{"formula": "Sb substituting for As or P at the In₀.₅Al₀.₅As/InP(001) interface", "case": "1.43×10¹⁴ per cm²", "xc": "DFT-r2SCAN", "segregation energy E_seg from the InP interior [eV]": -0.02, "segregation energy E_seg from the In₀.₅Al₀.₅As interior [eV]": -0.06, "impurity transfer energy from bulk InP to bulk In₀.₅Al₀.₅As [eV]": 0.04, "band offset shift (In₀.₅Al₀.₅As − InP) [eV]": -0.01}
{"formula": "Pd₄Au₂Ag₃", "sg": "C2/m", "xc": "EAM (force field)", "V/N [Å³ per atom]": 15.8}
{"formula": "Co₃PdSe₈", "sg": "C2/m", "xc": "r²SCAN+rVV10", "Co 3d orbital occupancy per atom": 7.7, "band center ε_3d − E_F of occupied Co states [eV]": -1.64, "Pd 4d orbital occupancy per atom": 8.7, "band center ε_4d − E_F of occupied Pd states [eV]": -3.88, "Se 4p orbital occupancy per atom": 4.3, "band center ε_4p − E_F of occupied Se states [eV]": -3.38}
{"formula": "C12H12Br2N4O3", "sg": "P21", "xc": "r²SCAN+rVV10", "nearest-neighbour bond length d(H–O) [angstrom]": 1.00, "nearest-neighbour bond length d(H–N) [angstrom]": 1.01, "nearest-neighbour bond length d(C–H) [angstrom]": 1.08, "nearest-neighbour bond length d(C–O) [angstrom]": 1.24, "nearest-neighbour bond length d(C–N) [angstrom]": 1.35, "shortest C–C distance [angstrom]": 1.38}
{"formula": "infinite-layer CaCuO₂", "case": "at 600 K", "xc": "DFT-r2SCAN", "κ_L,a [W/(m·K)]": 5.5, "phonon thermal conductivity along b [W/(m·K)]": 5.5, "c-axis phonon thermal conductivity k_ph [W/(m·K)]": 3.5}
{"formula": "TiV₂Ir₉", "sg": "P4/mmm", "xc": "DFT-r2SCAN", "Fermi-level DOS including spin-orbit effects [per eV per atom]": 0.48, "cohesive energy including spin-orbit coupling [eV per atom]": 6.58}
{"formula": "Li₂SrI₄", "sg": "C2/m", "xc": "DFT-r2SCAN", "V/N [Å³ per atom]": 39.6}
{"formula": "Mn₃Si₄", "sg": "I4/mmm", "case": "no spin", "xc": "DFT (LDA)", "electronic density of states near the Fermi level (within about 0.4 eV) [states/eV per atom]": 0.642}
{"formula": "La4Au2Ag3", "sg": "P-3m1", "xc": "DFT-HSE06", "electronic density of states near the Fermi level (within about 0.2 eV) [states/eV per atom]": 0.623}
{"formula": "ZnGa₅Ge₂N₈", "sg": "P-42m", "case": "spin-orbit: if heavy", "xc": "phonons alone in r²SCAN, at 300 K", "phonon contribution to the electrical resistivity at 300 K [μΩ-cm]": 44.78, "electron MFP at 300 K (r²SCAN, incl. SOC correction if any) [nm]": 8.4}
{"formula": "Al₃O₄F", "sg": "Cc", "xc": "DFT-r2SCAN", "energy above the ground-state hull [meV/atom]": 74, "energy of cohesion [eV per atom]": 6.21, "mass per unit volume [g cm⁻³]": 3.81}
{"formula": "LaZn₂Sn₂", "sg": "Cmcm", "xc": "DFT-r2SCAN", "Sn 5s orbital occupancy per atom": 1.5, "band center ε_5s − E_F of occupied Sn states [eV]": -7.06, "Sn 5p orbital occupancy per atom": 2.8, "band center ε_5p − E_F of occupied Sn states [eV]": -2.27}